Calculated properties

HSE06 predicts that NpCaO$_{4}$ (space group C2/m) has a calculated minimum vertical gap between the valence and conduction bands of 2.64 eV and a calculated SOC-corrected band gap of 2.27 eV.
r2SCAN+U predicts that TiMnLiO$_{4}$ (space group C2/c) has a calculated minimum vertical gap between the valence and conduction bands of 1.50 eV.
r²SCAN predicts that Pt$_{2}$Li$_{5}$H$_{9}$ (space group I4/mcm) has a calculated minimum vertical gap between the valence and conduction bands of 1.11 eV and a calculated SOC-corrected band gap of 0.17 eV.
HSE06 gives Nb$_{3}$SI$_{3}$Br$_{3}$Cl (space group P3m1) a calculated minimum vertical gap between the valence and conduction bands of 1.51 eV, a calculated SOC-corrected band gap of 1.35 eV and a calculated smallest same-k valence-to-conduction gap with SOC of 1.35 eV.
HSE06 predicts that ZnCoP2O7 (space group P-1) has a calculated minimum vertical gap between the valence and conduction bands of 4.91 eV.
HSE06 predicts that Nb$_{2}$Sr$_{3}$O$_{8}$ (space group R$\bar{3}$m) has a calculated minimum vertical gap between the valence and conduction bands of 5.86 eV and a calculated SOC-corrected band gap of 5.82 eV.
HSE06 gives HfPt$_{2}$O$_{6}$ (space group P$\bar{3}$1m) a calculated minimum vertical gap between the valence and conduction bands of 3.42 eV, a calculated SOC-corrected band gap of 3.16 eV and a calculated smallest same-k valence-to-conduction gap with SOC of 3.16 eV.
r2SCAN+rVV10 gives PaOI$_{3}$ (space group C2/m) a calculated minimum vertical gap between the valence and conduction bands of 1.14 eV and a calculated SOC-corrected band gap of 0.89 eV.
HSE06 predicts that CdBiSe$_{2}$Cl (space group C2/m) has a calculated minimum vertical gap between the valence and conduction bands of 1.99 eV, a calculated SOC-corrected band gap of 1.62 eV and a calculated smallest same-k valence-to-conduction gap with SOC of 1.62 eV.
HSE06 predicts that AgCoNa$_{2}$H$_{6}$ (space group P$\bar{3}$m1) has a calculated minimum vertical gap between the valence and conduction bands of 3.05 eV and a calculated SOC-corrected band gap of 2.77 eV.
Measurements on RbBr (Fm-3m) find a band gap of 7.4 eV (rocksalt). MS2 predicts that B1 RbBr has a calculated minimum vertical gap between the valence and conduction bands of 4.89 eV.
HSE06 gives SrGeP$_{2}$ (space group I$\bar{4}$2d) a calculated minimum vertical gap between the valence and conduction bands of 2.01 eV and a calculated SOC-corrected band gap of 1.32 eV.